Computed values

Formula, Symmetry, Case, Method, Electronic heat capacity coefficient γ [mJ/(mol K²)]
tetragonal Ta₃VW₂, P4/mmm, "(110) surface plane, 4.5 Å thick film", PBEsol+DMFT, 15.996